DFT results

| Crystal | Functional | Magnetic moment [μB per formula unit] |
|---|---|---|
| CuAu-ordered copper aluminum disulfide | r²SCAN | 0.00 |